Simulation summary

formula, symmetry, case, theory, remark, result
In6AlP7, Cm, "neutral P vacancy (site 4 of 4), 28-atom cell, from the pure elements", r²SCAN, -, defect formation enthalpy ΔH_f 3.46 eV
rhombohedral SrNi2P, R-3m, -, r²SCAN, -, unscreened free-carrier plasma energy ħω_p 4.98 eV; minimum unscreened plasma energy over polarizations 1.12 eV; lowest plasmon frequency 13.64 eV; solar absorptance at zero transmittance 45 %; visible transmittance T_vis at a film thickness of 10 nm 40 %; width of the hyperbolic frequency range 0.97 eV
hexagonal La3MnGaS7, P63, for T = 600 K, r²SCAN, -, a-axis κ_ph within one 100 nm crystallite 0.76 W m⁻¹ K⁻¹; lattice contribution to the thermal conductivity along b within one grain of size 100 nm 0.76 W m⁻¹ K⁻¹; grain-interior phonon thermal conductivity parallel to c at 100 nm grain size 1.1 W m⁻¹ K⁻¹
ClF, P21/c, -, r²SCAN+rVV10, -, heat of formation -0.49 eV per atom
orthorhombic ordered Si0.5Ge0.375Sn0.125, Cmm2, -, r²SCAN, -, strong optical absorption onset E_onset at 10 μm⁻¹ 1.948 eV; R at 589 nm 42.73 %; refractive index at 589 nm 4.650; refractive index at 193 nm 0.895; absorption index k at 193 nm 2.702
CuMgZnF6, P42nm, -, HSE06, -, electronic contribution to the dielectric constant 2.23; n 1.49; refractive index anisotropy (Δn) 0.011; normal-incidence reflectance below the band gap 0.039; electronic polarizability 6.99 Å³ per formula unit
rhombohedral NiAu2Sn4, R-3m, -, r²SCAN, -, width of the hyperbolic frequency range 0.00 eV; average interband ε₂ between 800 and 2500 nm 51
tetragonal Mn2NiZn3, P4/mmm, -, PBEsol+SOC, -, total magnetic moment per atom 0.94 μ_B/atom
tetragonal Ti5Ga3, I4/mcm, -, r²SCAN, -, bulk modulus K 124 GPa
tetragonal ordered Ta1.5Nb0.5Mo, P4/mmm, -, r²SCAN, -, heat of formation -0.13 eV per atom
α-Al2O3, R-3c, N on O's site next to interstitial H, PBE0, N_O–H_i(+4) may not be converged; the host may rearrange around N_O–H_i(+4), metastable (4+/3+) transition level above the valence band 1.01 eV
NiGaO3, P-1, -, r²SCAN+U, -, average volume per atom 10.2 A^3/atom
Ir(100) (Fm-3m) deposited on TiO2(112) (I41/amd), -, -, r²SCAN+rVV10, -, closest atomic contact across the interface 2.04 Å; interface dipole potential 0.155 eV
monoclinic KCoMnS3, P21/m, -, r²SCAN, -, nearest-neighbour Co–S distance 2.24 Å; nearest-neighbour Mn–S distance 2.38 Å; nearest-neighbour K–S distance 3.13 Å
tetragonal RhCu8, I4/mmm, -, r²SCAN+rVV10, -, DOS near E_F (about ±0.2 eV) 0.410 states/eV per atom
KNi2Se2, I4/mmm, -, PBEsol, -, DOS near E_F (about ±0.2 eV) 1.084 states/eV per atom; direction-averaged Drude plasma frequency 3.324 eV; intraband plasma frequency ω_p (E ∥ ab) 3.693 eV; free-carrier plasma energy in the c direction 2.423 eV; orientation-averaged ρλ product 13.07 10⁻¹⁶ Ω m²; (ρλ)_ab 10.27 10⁻¹⁶ Ω m²
orthorhombic Mo2RhPt5, Amm2, -, r²SCAN, -, Mo 4d partial density of states at the Fermi level per eV per Mo atom 1.06; Rh 4d partial density of states at the Fermi level per eV per Rh atom 0.74; Pt 5d partial density of states at the Fermi level per eV per Pt atom 0.38
tetragonal TiVO4, I41md, -, r²SCAN+U, -, magnetisation μ_0M 0.19 T
Na(CH4ON2)Cl·H2O, C2, -, r²SCAN, -, r²SCAN energy gap without spin-orbit interaction 5.62 eV
rhombohedral HgInPSe, R3m, -, r²SCAN+rVV10, -, bulk modulus K 62 GPa
triclinic C20H18F4N2NiO6, P-1, -, r²SCAN+rVV10, -, heat of formation -0.43 eV per atom
monoclinic PbNd2Si2Se8, Cc, -, r²SCAN+rVV10, -, heat of formation -1.22 eV per atom
tetragonal MnNi12Zn3, P4/mmm, -, r²SCAN, -, electronic density of states at the Fermi level N(E_F) 0.68 per eV per atom
Cd3MnS3Se, Amm2, -, PBEsol, -, maximum first-shell S–neighbour separation r_max 2.546 Å